Computed values

Crystal	Space group	Theory	Result
Bi4SnTe7	P-3m1	rev-vdW-DF2	volume of the conventional unit cell 412.6 Å³; number of atoms in the cell 12; volume per atom 34.38 Å³
LaSi₂NbO₈	I4̄m2	SevenNet-0 (machine-learned potential)	volume of the unit cell (Z = 2) 292.0 Å³; volume per atom 12.17 Å³
cubic KCdF₃	Pm3̄m	CHGNet 0.3.0+D3(BJ) (machine-learned potential)	unit cell volume 87.14 Å³; number of atoms in the cell 5
TaSnS₃Se	P3m1	HSE06+D3(BJ)	unit-cell volume 122.0 Å³; number of atoms in the cell 6